{"compound": "Au5Ag", "space_group": "No. 189", "method": "EAM (force field)", "unit-cell volume (Z = 1) [Å³]": 101.5}
{"compound": "V2MoO6F4", "space_group": "No. 4", "method": "r²SCAN+rVV10", "unit-cell volume [Å³]": 319.5, "number of atoms in the cell": 26}
{"compound": "CsGdS4", "space_group": "No. 125", "method": "r²SCAN", "unit-cell volume [Å³]": 313.7, "number of atoms in the cell": 12, "volume per atom [Å³]": 26.14}
{"compound": "Sb3InS3Se3", "space_group": "R3m", "method": "PBE+D3(BJ)", "unit-cell volume (hexagonal axes) [Å³]": 737.1, "number of atoms in the cell": 30, "volume per atom [Å³]": 24.57}
{"compound": "FeIn5", "space_group": "I4/mcm", "method": "HSE12", "remark": "doubtful", "unit-cell volume [Å³]": 577.3, "number of atoms in the cell": 24}
{"compound": "NbMo3Se8", "space_group": "Imm2", "method": "PBE+D3(BJ)", "unit-cell volume [Å³]": 479.2, "number of atoms in the cell": 24}
{"compound": "RhGe", "space_group": "Pnma", "method": "optB86b-vdW", "unit-cell volume [Å³]": 122.9, "number of atoms in the cell": 8}
{"compound": "HfPd5", "space_group": "No. 12", "method": "r²SCAN+rVV10", "unit-cell volume (Z = 2) [Å³]": 184.7, "volume per atom [Å³]": 15.39}
{"compound": "zinc-blende HgSe", "space_group": "F-43m", "method": "Stillinger-Weber (force field)", "unit-cell volume [Å³]": 225.2, "number of formula units Z": 4, "volume per atom [Å³]": 28.15}
{"compound": "In2AlP3", "space_group": "Imm2", "method": "PET-OMAD-S (machine-learned potential)", "unit-cell volume [Å³]": 283.0, "number of atoms in the cell": 12}
{"compound": "La4Ti3O12", "space_group": "No. 148", "method": "PBEsol", "unit-cell volume (hexagonal axes) [Å³]": 687.4, "number of formula units Z": 3, "volume per atom [Å³]": 12.06}
{"compound": "NaAlSe2", "space_group": "No. 160", "method": "LDA", "unit-cell volume (hexagonal axes, 12 atoms) [Å³]": 243.7}
{"compound": "chalcopyrite AgTlS2", "method": "r²SCAN", "unit-cell volume (Z = 4) [Å³]": 410.9}
{"compound": "CsSbSe2", "space_group": "R3m", "method": "HSE06", "unit-cell volume (hexagonal axes) [Å³]": 391.3, "number of atoms in the cell": 12}
{"compound": "GeBrF3", "space_group": "No. 36", "method": "HSE06+D3", "unit-cell volume (Z = 4) [Å³]": 434.6}
{"compound": "Mg17La2", "space_group": "No. 194", "method": "PET-MAD-S 1.6 (machine-learned potential)", "unit-cell volume (38 atoms) [Å³]": 929.0}